Formula, Symmetry, Case, Theory, Remark, Result
anhydrous copper nitroprusside (FeCuC5N6O), -, under biaxial strain of +0.8% in the (110) plane, r²SCAN, -, maximum local spin moment 0.706 μ_B; strain energy per atom 0.411 meV/atom; average of the two in-plane principal stresses (tension taken as positive) 0.719 GPa
Mg2MoInO6, R3, -1% biaxial strain in the (0001) plane, CAM-B3LYP, -, maximum local spin moment 0.888 μ_B
VSnO4 (vanadium tin oxide), #113, 2:2 superlattice, HSE06, -, maximum local spin moment 0.885 μ_B
Zn2MnO3 (zinc manganese oxide), #164, -, r²SCAN, -, maximum local spin moment 4.499 μ_B
Ba2LaFeO6 (barium lanthanum iron oxide), #225, -, r2SCAN+SOC, not the ground state, maximum local spin moment 2.622 μ_B; largest magnitude of the atomic orbital moment μ_L 0.003 μ_B
NiAu2F8 (nickel gold fluoride), #12, -, rVV10, -, maximum local spin moment 1.638 μ_B
Fr3IrF6, Fm-3m, "neutral F vacancy, 30-atom cell", RS-DDH, "doubtful: differences from other cells or methods may come from unequal k-meshes, smearings or other settings", maximum local spin moment 0.524 μ_B
CuZn2P2O8, #2, under biaxial strain of -3.6% in the (100) plane, r²SCAN, -, maximum local spin moment 0.683 μ_B; strain energy per atom 15.86 meV/atom; average of the two in-plane principal stresses (tension taken as positive) -6.350 GPa